First-principles data

cobalt hafnium zirconium silicide Co4HfZrSi4 in No. 12 by GGA-PBEsol -> unit cell volume (20 atoms) 261.2 Å³
Li-Sc-Zn compound LiScZn4 in No. 47 by r2SCAN+rVV10 -> unit-cell volume (6 atoms) 95.52 Å³
V-Rh-Pt compound V4Rh5Pt4 in No. 87 by r²SCAN -> volume of the conventional unit cell (26 atoms) 364.0 Å³
pyrochlore lutetium titanate by PET-OMat-S (machine-learned potential) -> unit cell volume (88 atoms) 1011 Å³
Bi1 Cl8 Hg3 S2 Sb1 in No. 8 by rVV10 -> conventional cell volume 817.0 Å³, number of formula units Z 2
zirconium disulfide (ZrS2) in No. 137 by r²SCAN -> cell volume (6 atoms) 124.8 Å³
Sc-Mg-Ni compound Sc11Mg9Ni4 in No. 65 by r²SCAN -> unit-cell volume (48 atoms) 991.7 Å³
As1 Cl1 Ge4 S2 in No. 6 by rev-vdW-DF2 -> cell volume (8 atoms) 177.7 Å³, volume per atom 22.22 Å³
TaNb2Al9 in Immm by r²SCAN -> cell volume V (Z = 2) 376.3 Å³
CdSnO2 in P4mm by rev-vdW-DF2 -> unit cell volume 273.1 Å³, number of formula units Z 4, volume per atom 17.07 Å³
tantalum vanadium germanide TaVGe in No. 189 by mBEEF -> unit cell volume 135.5 Å³, number of atoms in the cell 9, volume per atom 15.06 Å³
P1 S1 U1 in No. 129 by r²SCAN -> unit cell volume (Z = 2) 120.0 Å³
K2MgFeF6 in P4/mmm by r2SCAN+U -> volume of the unit cell (Z = 1) 133.0 Å³
magnesium scandium selenide (MgSc2Se4) in No. 166 by HSE06+D3 -> conventional cell volume (hexagonal axes, 21 atoms) 582.3 Å³, volume per atom 27.73 Å³
CaCu3MnRu3O12 in R-3 by r²SCAN -> conventional cell volume (hexagonal axes, 60 atoms) 596.4 Å³
sodium bismuth oxide NaBiO2 in No. 43 by optB86b-vdW -> conventional cell volume (32 atoms) 487.0 Å³
vanadium tungsten carbide VW4C5 in No. 187 by GGA-PBE -> unit cell volume (10 atoms) 102.2 Å³
rubidium lanthanum sulfide RbLaS2 in No. 166 by PET-OMAD-S (machine-learned potential) -> unit cell volume (hexagonal axes, 12 atoms) 357.0 Å³, volume per atom 29.75 Å³
La-Pt-Zn-Pd compound La4PtZn2Pd in No. 25 by HSE12s -> unit cell volume 217.7 Å³, number of atoms in the cell 8
indium gallium phosphide InGa3P4 in No. 156 by HSE -> volume of the conventional unit cell 173.5 Å³, number of formula units Z 1
Mg1 O48 P12 V8 in No. 1 by r2SCAN+U -> cell volume V (69 atoms) 829.4 Å³
As2 Ir1 Mg1 Se6 in No. 4 by r2SCAN+rVV10 -> unit cell volume 1862 Å³, number of formula units Z 8
lanthanum gold silicide LaAu2Si2 in No. 139 by r²SCAN -> unit cell volume (Z = 2) 195.9 Å³
orthorhombic NiGe in Pnma by GGA-PBEsol -> unit cell volume (Z = 4) 104.9 Å³, volume per atom 13.11 Å³